[r2SCAN+rVV10] Pd4Se(100) (P-421c)/Li2S(110) (Fm-3m) interface: minimum atom–atom distance between film and substrate = 2.39 Å
[r2SCAN meta-GGA] LuV2Al20 intermetallic (space group Fd-3m): formation energy per atom = -0.2 eV atom⁻¹